With r²SCAN+rVV10, we obtain for Pb4O2SBr2 (C2/m) a calculated band gap of 2.1 eV.

Calculations on orthorhombic FeSeS (Pmn2₁) with r²SCAN yield a formation energy of -0.4 eV per atom.

Calculations on an isolated sheet of MoTaS₂Se₂ with r²SCAN+rVV10 (remark: doubtful) yield a work function of 6.0 eV.

Calculations on GaAl3P2As2 (R3m) with LDA yield a calculated band gap of 1.2 eV.

With r²SCAN, we obtain for orthorhombic Ir₄Hf₃Sc (Pmmm) a unscreened plasma energy of free electrons of 5.39 eV, a least unscreened plasma energy over polarisations of 4.03 eV, a lowest plasmon of 14.51 eV, a sunlight absorbed by an opaque piece of 43 %, a daylight through a 10 nm film of 26 % and a width of hyperbolic range of 0.00 eV.

Calculations on Rb2ReClF5 (I4mm) with r²SCAN yield an energy above hull of 40 meV/atom, a cohesive energy of 4.19 eV/atom, a density of 4.50 g/cm³ and a formation energy with spin-orbit coupling of -2.541 eV/atom.

Calculations on monoclinic Al₂TeSCl₂ (Cm) with r²SCAN+rVV10 shifted to the HSE06 gap yield a refractive index at long wavelengths of 2.03, an electronic permittivity of 4.12, a refractive index at 589 nm of 2.10, a birefringence at long wavelengths of 0.131, a birefringence at 589 nm of 0.176 and a Abbe number of 19.

With r²SCAN, we obtain for the (0001) facet of trigonal indium(I) sulfide (P-3m1) a surface energy of 0.2 J/m².

Calculations on the cubic ZrO₂(110)/RhF₃(10-14) heterojunction with r²SCAN+rVV10 with HSE06 band edges yield a valence offset (film less substrate) of -0.16 eV and a conduction offset (film less substrate) of 1.63 eV.

With r²SCAN, we obtain for hexagonal Ti₂Ge (P-62m) an absorption of a small sphere in water (400 to 700 nm) of 14 μm²/μm³ and an absorption of a small sphere in water (700 to 1350 nm) of 4.0 μm²/μm³.

Calculations on YIrGa6 (P4/mmm) with r²SCAN yield a permittivity at 633 nm (ε1) of -1.0 and a permittivity at 633 nm (ε2) of 25.

With r²SCAN with the coupling to phonons, we obtain for tetragonal scandium nickel borocarbide (I4/mmm) (spin-orbit: if heavy) a Sommerfeld coefficient γ in r2SCAN, with any correction for spin-orbit coupling of 19.16 mJ/(mol K²).

Calculations on cubic AuSrBaSb (F-43m) with r²SCAN+rVV10 shifted to the HSE06 gap yield a direct absorption at 589 nm of 40 per μm and an efficiency of an ideal solar cell 0.5 μm thick by direct absorption of 19.6 %.

Calculations on monoclinic Be₂Cl₃I (Cm) with PET-MAD-S 1.6+D3(BJ) (machine-learned potential) yield a lowest optical phonon at the zone centre (negative if imaginary) of 54.55 cm⁻¹.

Calculations on monoclinic MoB₂O₆ (C2) with r²SCAN yield a hole mass (at 12° from [101]) of 2.0 m_e, a hole mass (at 17° from [10−1]) of 2.1 m_e and a hole mass (along b) of 9.0 m_e.

Calculations on orthorhombic Ca₂GeSe₃ (Immm) with HSE06 with spin–orbit coupling yield a undoped Seebeck coefficient (900 K) of -438 μV/K.

With r²SCAN+U, we obtain for Ta2MoO6 (P42/mnm) an elastic constant (C11) of 307 GPa, an elastic constant (C12) of 231 GPa, an elastic constant (C13) of 150 GPa, an elastic constant (C33) of 358 GPa, an elastic constant (C44) of 76.3 GPa and an elastic constant (C66) of 246 GPa.

Calculations on the AlAs₁₋ₓSbₓ (x = 0.6875)–GaSb heterointerface, coherently strained to (001)-oriented In₀.₈₇₅Ga₀.₁₂₅As with HSE06 with spin–orbit coupling yield an electron barrier from the first layer into the second of -0.173 eV, a hole barrier from the first layer into the second of -0.636 eV, a calculated first layer's gap of 1.47 eV and a calculated second layer's gap of 0.656 eV.

Calculations on monoclinic MoYBa₂O₆ (P2₁/c) with r²SCAN+U yield an energy above hull of 0.0 meV/atom and a density of 6.19 g/cm³.

Calculations on hexagonal GaBaAsO (P6₃mc) with r²SCAN yield an electron Frohlich coupling of 0.518, an electron polaron binding of 18 meV, a hole Frohlich coupling of 0.915 and a hole polaron binding of 33 meV.

With Boltzmann equation in r²SCAN, with Zn's mass set to 47.4, we obtain for monoclinic Be₂ZnTe₃ (Cc) (temperature: 300, mass of: Zn, mass: 47.4) a mean lattice thermal conductivity at 300 K by the Boltzmann equation in r2SCAN, with one element's mass changed of 22.02 W/(m K), a lattice thermal conductivity in its best direction at 300 K by the Boltzmann equation in r2SCAN, with one element's mass changed of 23.49 W/(m K), a lattice thermal conductivity in its worst direction at 300 K by the Boltzmann equation in r2SCAN, with one element's mass changed of 20.35 W/(m K), a ratio of the best direction's lattice thermal conductivity to the worst's at 300 K by the Boltzmann equation in r2SCAN, with one element's mass changed of 1.15, a mean lattice thermal conductivity with one isotope of each element at 300 K by the Boltzmann equation in r2SCAN, with one element's mass changed of 24.36 W/(m K) and a mean width of the phonons, as a share of their frequency, at 300 K by the Boltzmann equation in r2SCAN, with one element's mass changed of 0.50 %.

With r²SCAN+U, we obtain for triclinic CuTiP₂O₈ (P1) a volume of 12 Å³ per atom.

Calculations on triclinic Fe₂Sc₃Ge₄ (P-1) with r²SCAN yield a states at the Fermi level per eV per atom of its element (Sc 3d) of 0.56, a states at the Fermi level per eV per atom of its element (Fe 3d) of 0.59, a states at the Fermi level per eV per atom of its element (Ge 4s) of 0.011 and a states at the Fermi level per eV per atom of its element (Ge 4p) of 0.13.

Calculations on a neutral Sb vacancy in orthorhombic Sb2Se3 (Pnma) (site 4c at 0.03 0.25 0.17, Sb-rich) with r²SCAN+rVV10 yield a unrelaxed formation energy of 3.25 eV and a change of net moment of 1 μB.

With r²SCAN+SOC, we obtain for the (100) facet of tetragonal Pt₈Ir (I4/mmm) (8.3 Å slab) a surface energy of 2.1 J/m².

With WC, we obtain for Rb2Na3Br5 (C2/m) (+1% uniaxial strain along [001], other dimensions held) a calculated smallest direct gap of 3.991 eV.

Calculations on rhombohedral Mn₄HgS₂Te₃ (R3m) (lattice parameters set to HgZn₄S₂Te₃ values) with optB86b-vdW yield a net magnetic moment of 1.9 μB per atom.

With r²SCAN, we obtain for orthorhombic Ag₂TiZr₂ (Cmmm) a reflectance (450 nm) of 64 %, a reflectance (550 nm) of 64 %, a reflectance (633 nm) of 62 % and a reflectance (650 nm) of 61 %.

Calculations on monoclinic ZnSiPSb (Cc) (+1.5% biaxial strain parallel to (001)) with HISS+SOC yield a calculated band gap of 1.5 eV.

With HSE, we obtain for orthorhombic Ta₃O₇F (Cmmm) a calculated least direct gap of 3.52 eV, a calculated band gap with spin-orbit coupling of 3.49 eV and a calculated least direct gap with spin-orbit coupling of 3.51 eV.

With r²SCAN+rVV10, we obtain for tetragonal SnSrK₂Te₄ (I-42m) a mean electron effective mass of 0.41 electron masses.

With r²SCAN+rVV10, we obtain for monoclinic Ga₂O₃(100) with a Cu₂ZnGeTe₄(001) overlayer a work of separation of 0.495 J/m², a shortest distance across of 1.97 Å and an interface dipole of 0.482 eV.